Simulation summary

C22H8NiO6S12 [P21/c] (at 1.5 GPa) was studied in MACE-MPA-0+D3(BJ) (machine-learned potential) (remark: without LO-TO splitting), where its highest zone-center phonon frequency equals 3237 cm-1.
Au6Cu6Ca [Immm, #71] was studied in r²SCAN, where its absorption of a small sphere in water (400 to 700 nm) equals 25 μm²/μm³ and its absorption of a small sphere in water (700 to 1350 nm) equals 2.8 μm²/μm³.
Ir5ZrP [P4/mmm, #123] was studied in r²SCAN, where its calculated band gap with spin-orbit coupling equals 0.00 eV.
Within r²SCAN, RuW5Ta6 [Immm, #71] is found to have a calculated band gap with spin-orbit coupling of 0.00 eV.
Within r²SCAN, AgLi2PO4 [I-42m, #121] is found to have an electron mass (in the ab plane) of 0.46 m_e and an electron mass (along c) of 0.55 m_e.
MgSbTe [P-3m1, #164] was studied in r²SCAN+rVV10 (remark: without spin-orbit coupling), where its calculated band gap equals 0.00 eV.
Mobile electrons in PdFeHf2Sb2 [I-42d, #122] was studied in r²SCAN + spin-orbit coupling (remark: The undoped crystal's own electrons and holes change the coefficient by 10 μV/K or more up to 10¹⁹ per cm³ at 900 K, and the second set's often at heavier doping and lower temperature too. Those values hang on the gap, and on giving electrons and holes the same relaxation time. HSE06 gives these bands a gap of 1.20 eV), where its highest power factor over relaxation time (with a coefficient of at least 100 microvolt per K, 300 K) equals 7.7 ×10¹⁰ W/(m K² s).
TiScO3 [R-3, #148] was studied in r²SCAN+U, where its energy above hull equals 33 meV/atom and its density equals 4.17 g/cm³.
Within r²SCAN, 99Ru Mössbauer spectroscopy of RuSm2Ge2 [C2/m, #12] is found to have an isomer shift against Ru metal (Ru) of -0.42 mm/s and a quadrupole coupling (Ru) of -0.33 mm/s.
Within r²SCAN, AgRhRb2H6 [P-3m1, #164] is found to have an energy above hull of 7 meV/atom, a cohesive energy of 2.68 eV/atom and a density of 3.93 g/cm³.
TlCs2I3 [Immm, #71] was studied in r²SCAN, where its hole mass (harmonic mean over directions) equals 1.414 m_e.
Within r²SCAN, Mg(NO3)2 [Pa-3] is found to have a highest polar longitudinal frequency of 1511 cm-1.